Calculations on gold iridium telluride (Au2Ir2Te5) (C2/m, #12) with r2SCAN+rVV10 yield a magnetic moment per formula unit of 0.00 μB.
With HSE06, we obtain for the Co-Ni compound CoNi2 (C2/c, #15) a magnetic moment per formula unit of 3.44 μB.
Calculations on (H3O)LiSO4 (R3) with r2SCAN+rVV10 yield a magnetic moment per formula unit of 0.00 μB.
Calculations on LiMn2Si2Te6 (R3, #146) with r²SCAN yield a magnetic moment per formula unit of 0.00 μB.